| Formula | Space group | System | Theory | Frequency of the lowest Γ-point optical mode (negative values denote imaginary frequencies) [cm⁻¹] |
|---|---|---|---|---|
| SnCuPd2 | I4/mmm, tetragonal | - | GGA-PBEsol | 96.87 |
| Sc2N | P63mc, hexagonal | +1.2% (11-20) biaxial strain | HSE06 | 59.41 |